Task: estimate the r2SCAN+U result for lithium nickel fluorosulfate [P-1].
Answer: vibrational free energy (50 K) 85 meV/atom, vibrational free energy (100 K) 84 meV/atom, vibrational free energy (200 K) 76 meV/atom, vibrational free energy (298 K) 62 meV/atom, vibrational free energy (600 K) -15 meV/atom and vibrational free energy (1000 K) -169 meV/atom